First-principles data

* YThC₄ (P4/mmm, no. 123): r2SCAN volume of the unit cell (6 atoms) 88.68 Å³